First-principles data

Compound; Symmetry; Case; Theory; Remark; Result; observed
NaPTeO5(100) surface; P-1, #2; top layer TeO2, then O, from the bulk band edges; r²SCAN; -; surface electron affinity 2.18 eV; -
Fd-3m LaRu2(110) on F-43m InAs(110); -; -; r2SCAN+rVV10; this method failed a lab check: work of separation; W_sep 2.28 J/m²; -
chalcopyrite silver indium selenide; -; -; r2SCAN+rVV10; -; E_form -0.50 eV/atom; formation enthalpy -241.8 kJ/mol, or -0.6265 eV/atom
CoPtNi2Si4; Pmm2, #25; -; r²SCAN; doubtful: it includes the strain energy of another functional's geometry; E_form -0.42 eV/atom; -